GLLB-SC predicts that Si3P2H6 (space group I2_13) has a calculated excess of the least direct gap over the band gap in GLLB-SC of 0.07 eV.